Computed values

Formula; Space group; Method; DOS effective mass m*_DOS (holes) [m0]; NV (300 K) [cm⁻³]; Energy offset between the first and second valence bands [eV]
YSI; #59; r2SCAN+rVV10; 1.8; 6.1e+19; 0.00